At the r²SCAN level, ordered Hf0.5Ti0.5Mn [P4/mmm, No. 123] shows an elastic modulus c11 of 113 GPa, an elastic modulus c12 of 41.1 GPa, an elastic modulus c13 of 69.3 GPa, an elastic modulus c33 of 121 GPa, an elastic modulus c44 of 51.9 GPa and an elastic modulus c66 of 52.9 GPa.
According to r2SCAN+U, Mg2 Nb1 O6 V1 [R3, No. 146] has an elastic modulus c15 of 9.2 GPa.
At the r2SCAN+U level, Ba2 Ca1 Mn1 O6 [C2/c, No. 15] shows an elastic modulus c44 of 61.7 GPa, an elastic modulus c55 of 71.2 GPa, an elastic modulus c66 of 53.1 GPa, an elastic modulus c15 of -16.4 GPa, an elastic modulus c25 of 17.4 GPa and an elastic modulus c35 of 0.0 GPa.
At the r²SCAN level, La2PdPtO6 [C2/m] shows an elastic modulus c44 of 99.2 GPa, an elastic modulus c55 of 16.1 GPa, an elastic modulus c66 of 22.1 GPa, an elastic modulus c15 of 6.7 GPa, an elastic modulus c25 of -1.2 GPa and an elastic modulus c35 of 18.5 GPa.
At the r²SCAN level, Cu1 O7 V2 Zn1 [C2, No. 5] shows an elastic modulus c11 of 64.4 GPa, an elastic modulus c12 of 42.5 GPa, an elastic modulus c13 of 43.8 GPa, an elastic modulus c22 of 147 GPa, an elastic modulus c23 of 76.4 GPa and an elastic modulus c33 of 151 GPa.
According to r²SCAN, Pd6 Sb1 Ti1 [P4/mmm, No. 123] has an elastic modulus c11 of 260 GPa, an elastic modulus c12 of 118 GPa, an elastic modulus c13 of 148 GPa, an elastic modulus c33 of 248 GPa, an elastic modulus c44 of 89.0 GPa and an elastic modulus c66 of 44.6 GPa.
According to r2SCAN+U and HSE06, Ca2 Cr1 O7 P1 [Cm, No. 8] has an elastic modulus c11 of 161 GPa, an elastic modulus c12 of 54.0 GPa, an elastic modulus c13 of 70.5 GPa, an elastic modulus c22 of 116 GPa, an elastic modulus c23 of 72.9 GPa and an elastic modulus c33 of 122 GPa.
According to r²SCAN, Cu1 Ni1 Zr1 [Cmcm, No. 63] has an elastic modulus c11 of 219 GPa, an elastic modulus c12 of 128 GPa, an elastic modulus c13 of 124 GPa, an elastic modulus c22 of 227 GPa, an elastic modulus c23 of 119 GPa and an elastic modulus c33 of 227 GPa.
At the r²SCAN level, Fe5Pd6Pt [Immm] shows an elastic modulus c11 of 231 GPa, an elastic modulus c12 of 156 GPa, an elastic modulus c13 of 162 GPa, an elastic modulus c22 of 260 GPa, an elastic modulus c23 of 154 GPa and an elastic modulus c33 of 230 GPa.
According to r2SCAN+rVV10, IrCl4F6 [P21/c] has an elastic modulus c11 of 24.6 GPa, an elastic modulus c12 of 7.9 GPa, an elastic modulus c13 of 10.5 GPa, an elastic modulus c22 of 19.7 GPa, an elastic modulus c23 of 4.9 GPa and an elastic modulus c33 of 25.0 GPa.
According to r2SCAN+U, SrCoAs2O7 [P21/c] has an elastic modulus c11 of 119 GPa, an elastic modulus c12 of 49.6 GPa, an elastic modulus c13 of 40.7 GPa, an elastic modulus c22 of 106 GPa, an elastic modulus c23 of 33.9 GPa and an elastic modulus c33 of 90.0 GPa.
At the r²SCAN level, N1 Sc4 Se3 [Cmmm, No. 65] shows an elastic modulus c44 of 62.7 GPa, an elastic modulus c55 of 90.7 GPa and an elastic modulus c66 of 58.2 GPa.